First-principles data

Within r2SCAN, HfZrN2 [P63/mmc] is found to have a mean on-site force constant Φ_ii of Hf of 267 N/m, a mean on-site force constant Φ_ii of Zr of 295 N/m and a mean on-site force constant Φ_ii of N of 224 N/m.
ZrCoGa [P-62m] was studied in r2SCAN, where its mean on-site force constant Φ_ii of Zr equals 154 N/m, its mean on-site force constant Φ_ii of Co equals 128 N/m and its mean on-site force constant Φ_ii of Ga equals 131 N/m.
BaCa5Te6 [C2/m] was studied in r2SCAN+rVV10, where its mean on-site force constant Φ_ii of Ba equals 83 N/m, its mean on-site force constant Φ_ii of Ca equals 58 N/m and its mean on-site force constant Φ_ii of Te equals 70 N/m.
Ba(OH)Br·2H2O [P4/nmm] was studied in r2SCAN+rVV10, where its mean on-site force constant Φ_ii of Ba equals 90 N/m, its mean on-site force constant Φ_ii of O equals 435 N/m, its mean on-site force constant Φ_ii of H equals 225 N/m and its mean on-site force constant Φ_ii of Br equals 43 N/m.
Within r2SCAN+U, NiRhBO5 [P-1] is found to have a mean on-site force constant Φ_ii of Ni of 210 N/m, a mean on-site force constant Φ_ii of Rh of 566 N/m, a mean on-site force constant Φ_ii of B of 352 N/m and a mean on-site force constant Φ_ii of O of 277 N/m.
C4H4Li2O6 (lithium tartrate) [C2221] was studied in r2SCAN+rVV10, where its mean on-site force constant Φ_ii of Li equals 85 N/m, its mean on-site force constant Φ_ii of H equals 232 N/m, its mean on-site force constant Φ_ii of C equals 824 N/m and its mean on-site force constant Φ_ii of O equals 449 N/m.
La2OTe2 [Ibam] was studied in r2SCAN+rVV10, where its mean on-site force constant Φ_ii of La equals 118 N/m, its mean on-site force constant Φ_ii of O equals 99 N/m and its mean on-site force constant Φ_ii of Te equals 76 N/m.
Within r2SCAN+rVV10, BiSF [Pnma] is found to have a mean on-site force constant Φ_ii of Bi of 110 N/m, a mean on-site force constant Φ_ii of S of 108 N/m and a mean on-site force constant Φ_ii of F of 56 N/m.
GaSiO3 [P-31m] was studied in r2SCAN, where its mean on-site force constant Φ_ii of Ga equals 270 N/m, its mean on-site force constant Φ_ii of Si equals 528 N/m and its mean on-site force constant Φ_ii of O equals 337 N/m.
Cd4ZnO5 [R3m] was studied in r2SCAN, where its mean on-site force constant Φ_ii of Cd equals 154 N/m, its mean on-site force constant Φ_ii of Zn equals 123 N/m and its mean on-site force constant Φ_ii of O equals 161 N/m.
Pd2In3 [P-3m1] was studied in r2SCAN, where its mean on-site force constant Φ_ii of Pd equals 94 N/m and its mean on-site force constant Φ_ii of In equals 101 N/m.
Ba2La4CuPtO10 [Cmmm] was studied in r2SCAN, where its mean on-site force constant Φ_ii of Ba equals 70 N/m, its mean on-site force constant Φ_ii of La equals 198 N/m, its mean on-site force constant Φ_ii of Cu equals 226 N/m, its mean on-site force constant Φ_ii of Pt equals 437 N/m and its mean on-site force constant Φ_ii of O equals 137 N/m.